Computed values

At the r2SCAN+rVV10 and r2SCAN level, orthorhombic RbCu2TaSe4 in Ama2 (remark: signs depend on the cell's orientation) shows a piezoelectric strain coefficient (d15) of 14.8 pC/N, a piezoelectric strain coefficient (d24) of 1.3 pC/N, a piezoelectric strain coefficient (d31) of 0.7 pC/N, a piezoelectric strain coefficient (d32) of -0.7 pC/N and a piezoelectric strain coefficient (d33) of 1.1 pC/N. According to r²SCAN, hexagonal BaBi in P-62m has a density of 6.246 g/cm³, a mean distance to the nearest neighbour of 3.355 Å, a lattice constant a of 9.501 Å, a lattice constant c of 7.066 Å and a mean distance from the Bi site to its first shell of neighbours of 3.096 Å. At the r2SCAN + SOC level, tetragonal MgHfN2 in I4_1/amd shows a undoped Seebeck coefficient (a, 600 K) of -540 μV/K, a undoped Seebeck coefficient (a, 900 K) of -383 μV/K, a undoped Seebeck coefficient (c, 600 K) of 365 μV/K and a undoped Seebeck coefficient (c, 900 K) of 266 μV/K. According to r²SCAN, tetragonal Cr3Fe4 in I4/mmm has a states at the Fermi level per eV per atom of its element (Cr 3d) of 0.80 and a states at the Fermi level per eV per atom of its element (Fe 3d) of 1.03. According to r²SCAN, a (1 1 0) slab of tetragonal TiMo5Si2 in P-4m2 (terminated by 2 Mo over TiMo) has a work function of 3.92 eV. At the r²SCAN level, Rh3Sn in P63/mmc shows a formation energy of -0.27 eV per atom. According to HSE06, B3N3H12 in Pbcm has a calculated least direct gap of 7.30 eV and a calculated band gap with spin-orbit coupling of 7.30 eV. According to PET-OMat-S (machine-learned potential), orthorhombic MgHg2Zn3Te6 in Pmm2 has a bulk modulus of 37 GPa.